Calculations on tetragonal FeNi2Rh in I-4m2 with r²SCAN yield a reflectivity for light of wavelength 450 nm of 66 %, a reflectivity for light of wavelength 550 nm of 66 %, a reflectivity for light of wavelength 633 nm of 65 % and a reflectivity for light of wavelength 650 nm of 65 %.